DFT results

We ran r2SCAN+rVV10 on Rb2LiVS4 [Fddd, #70] and found that its formation enthalpy is -1.4 eV atom⁻¹.
When NaMg2Cr2F14 [C2/m, #12] is calculated with r2SCAN+U, the shear modulus μ is 20 GPa and the E is 50 GPa.
We ran HSEsol on NaBi3S5 [P-1, #2] and found that its atomic volume is 26 Å^3/atom.
When CsAg2Br2Cl [Cmcm, #63] is calculated with r2SCAN+rVV10, the ⟨V_Bader⟩(Cs) is 38.8 Å3, the ⟨V_Bader⟩(Ag) is 22.1 Å3, the ⟨V_Bader⟩(Br) is 37.4 Å3 and the ⟨V_Bader⟩(Cl) is 27.3 Å3.
When a Mg atom occupying a Sc lattice site in ScSb3Te6 [R-3m, #166] (growth conditions most conducive to defect formation) is calculated with r2SCAN+rVV10 with HSE06 band edges, the energy of formation for net charge 0 with the electron chemical potential at the VBM is 0.29 eV and the energy of formation for net charge -1 with the electron chemical potential at the VBM is 0.29 eV.
We ran DFT-r2SCAN on CsVO3 [Pbcm] and found that its mean on-site interatomic force constant (IFC) for Cs is 35 N/m, its mean on-site interatomic force constant (IFC) for V is 798 N/m and its mean on-site interatomic force constant (IFC) for O is 250 N/m.
We ran DFT-r2SCAN on Pd2Pt5Sn [Pbam] and found that its formation enthalpy is -0.2 eV atom⁻¹.
When BaCu2O3 [Cmmm, #65] is calculated with Boltzmann equation in r2SCAN+U, the relative contribution of phonon coherences to the lattice thermal conductivity at room temperature (BTE, r2SCAN+U) is 3.57 % and the mean phonon Γ/ω at room temperature (r2SCAN+U BTE) is 2.47 %.
We ran r2SCAN+rVV10 on Mo0.25W0.75S2 on ZrSSe and found that its adhesion energy is 15.86 meV Å⁻², its d_interlayer is 3.374 Å and its interfacial dipole is -0.058 eV.
When a fcc Au(111)/rhombohedral KLaTe2(10-14) stack is calculated with r2SCAN+rVV10 (remark: this method failed a lab check: work of separation), the interfacial work of separation is 0.905 J/m².
We ran DFT-HSE06 on NaSmCoWO6 [P2_1, #4] (remark: 4f levels left out) and found that its theoretical Eg is 3.6 eV.
We ran DFT-r2SCAN on Ti2PtCu [P4/mmm] and found that its unscreened Drude plasma frequency ħω_p is 5.12 eV, its minimum principal-axis bare plasma energy ħω_p,min is 5.04 eV, its lowest plasmon excitation energy is 12.87 eV, its −ε1/ε2 at 633 nm is 0.37, its absorptance averaged over the solar spectrum in the opaque limit is 37 % and its VLT (10 nm film) is 30 %.
We ran DFT-r2SCAN on InTa7O19 [P-6c2, #188] and found that its vibrational free energy F_vib at T = 50 K is 69 meV atom⁻¹, its vibrational free energy F_vib at T = 100 K is 67 meV atom⁻¹, its vibrational free energy F_vib at T = 200 K is 57 meV atom⁻¹, its vibrational free energy F_vib at T = 298 K is 40 meV atom⁻¹, its vibrational free energy F_vib at T = 600 K is -48 meV atom⁻¹ and its vibrational free energy F_vib at T = 1000 K is -220 meV atom⁻¹.
When La2Cu7Zn3 [P2/m] is calculated with DFT-r2SCAN, the real part of the relative permittivity at 633 nm is -11 and the imaginary part of the dielectric function at 633 nm is 8.2.
Experimentally, BaO (Fm-3m) has a band gap of 4.2 eV (single crystal). When rock-salt barium oxide (using the r²SCAN-relaxed structure) is calculated with PBE0, the theoretical Eg is 4.0 eV.
When HfPdAu [C2/m, #12] is calculated with DFT-r2SCAN, the volume-normalized absorption cross section of a small nanosphere in water (400–700 nm) is 9.4 μm²/μm³ and the volume-normalized absorption cross section of a small nanosphere in water (700–1350 nm) is 7.8 μm²/μm³.